We ran r2SCAN meta-GGA on the (0001) facet of trigonal Rh$_2$In$_3$ (No. 164) and found that its adsorption energy of H by r2SCAN is -0.51 eV, its adsorption energy of S by r2SCAN is -0.918 eV and its adsorption energy of H less that of S by r2SCAN is 0.41 eV.
When monoclinic Sc$_6$GeTe$_3$S$_2$ (No. 12) is calculated with r2SCAN meta-GGA, the states at the Fermi level is 0.49 per eV per atom.